Simulation summary

Crystal & Symmetry & Theory & Cell volume V [Å³] & Number of formula units Z \\
\hline
monoclinic GaSe & C2/m & rev-vdW-DF2 & 199.1 & 4 \\